Simulation summary

formula	symmetry	theory	magnetic moment [μB per formula unit]
Nb$_{2}$O$_{13}$Ti$_{4}$	C2/c	r2SCAN	0.00